DFT results

formula & symmetry & method & electron effective mass m* [m_e] \\
\hline
LaScO$_{3}$ & P$\bar{6}$m2, no. 187 & LDA (VWN) & 0.53 \\